DFT results

With r2SCAN meta-GGA, we obtain for Ni2AgAl5 [P2] a unit cell volume of 111.5 Å³ and a number of atoms in the cell of 8.

Calculations on NbTeS [P2/m] with rVV10 yield a unit cell volume of 143.6 Å³, a number of formula units Z of 2 and a volume per atom of 23.93 Å³.

With DFT (PBEsol), we obtain for rhombohedral LaGaO3 [R-3c] a volume of the conventional unit cell (hexagonal axes, 30 atoms) of 351.1 Å³.

With r2SCAN meta-GGA, we obtain for intermetallic Yb2CdPb [Fm-3m] a conventional cell volume of 436.8 Å³ and a number of atoms in the cell of 16.

With r²SCAN+D3(BJ)-ATM, we obtain for magnesium beryllium zinc selenide (MgBe2ZnSe4) [P-42m] a volume of the unit cell of 163.3 Å³ and a number of formula units Z of 1.

With OFR2, we obtain for aluminum sulfide (Al3S4) [P-43m] a volume of the conventional unit cell (Z = 1) of 138.4 Å³.

With r²SCAN+D4, we obtain for YB [R-3m] a unit-cell volume (hexagonal axes, Z = 6) of 204.7 Å³ and a volume per atom of 17.06 Å³.

With DFT (PBEsol), we obtain for barium strontium calcium arsenide (BaSrCaAs2) [Cmc2_1] a unit cell volume (20 atoms) of 651.2 Å³.